Simulation summary

| formula | space group | case | method | result |
|---|---|---|---|---|
| C₇H₄BrNS | P2₁ | under 1.5 GPa | PET-OMat-S+D3(BJ) (machine-learned potential) | volume 11.3 Å³/atom |
| cubic W | Im-3m | N interstitial migration, bcc | r²SCAN | migration barrier (in all three dimensions) 0.85 eV |